According to DFT (r2SCAN), Ca3GaN3 (space group P63/m) has a formation energy of -0.96 eV atom⁻¹. At the DFT (r2SCAN) level, a (110)-oriented surface of calcium pyrotantalate (Ca2Ta2O7) (space group Cmc21) (CaO termination above O, from the bulk band edges) shows a surface electron affinity of 2.59 eV.